First-principles data

| Crystal | Symmetry | Case | Method | BE relative to the VBM [eV] |
|---|---|---|---|---|
| Ga7AlAs8 | F-43m | Al 2p3/2 photoelectron line | HSE06 hybrid DFT | 72.87 |